Calculated properties

formula & symmetry & functional & remark & E_f [eV/atom] & measured \\
\hline
PtIn4Ga & I41/amd & r²SCAN & - & -0.32 & - \\
Zr8Mg & P6/mmm & r2SCAN+SOC & - & 0.02 & - \\
MnTi4P6O24 & R-3 & r2SCAN+U & - & -2.80 & - \\
CdLi2SiSe4 & Pmn21 & LDA & doubtful: it includes the strain energy of another functional's geometry & -0.80 & - \\
AlPt6Co & P4/mmm & r²SCAN & - & -0.41 & - \\
ZnAu2Pd & I-4m2 & WC & doubtful: it includes the strain energy of another functional's geometry & -0.26 & - \\
MoScSi & Pnma & r²SCAN & - & -0.66 & - \\
Y3LuN4 & Cmmm & r²SCAN & - & -1.98 & - \\
VO2 & Pnma & r2SCAN+U & - & -2.44 & VO2 (α): formation enthalpy = -714.1 kJ/mol (298 K) \\
In2CuPSe2 & I-4m2 & GGA-PBEsol & - & -0.34 & - \\
La12ScAl3 & P4/mmm & r²SCAN & - & -0.14 & - \\
Al9Pd4Sc11 & Cmmm & r²SCAN & - & -0.68 & - \\
InSbS & Pnma & r2SCAN+rVV10 & - & -0.44 & - \\
Fe2Sc7Te2 & Imm2 & r²SCAN & - & -0.49 & - \\
SnSr5S6 & C2/m & r²SCAN & - & -2.11 & - \\
ZnIr3Pu2 & R-3m & r²SCAN & - & -0.66 & - \\
Ir3ZrY2 & P63/mmc & r²SCAN & - & -0.92 & - \\
WNb3Ta2 & Cm & HSE06 & - & -0.01 & - \\
Cr2VAl2N5 & R3m & r²SCAN & doubtful: it includes the strain energy of another functional's geometry & -1.13 & - \\
RbSiH2 & C2 & PET-OMAD-S (machine-learned potential) & - & -0.13 & - \\
Gd(SeO4)F & Pnma & r²SCAN & - & -2.22 & - \\
FeYSr2O5 & Cmc21 & r2SCAN+U & - & -2.95 & - \\
Mo2TiHfO10 & P-1 & HSE06 & - & -2.50 & - \\
ZrSrSO6 & P312 & SCAN & doubtful: it includes the strain energy of another functional's geometry & -2.43 & - \\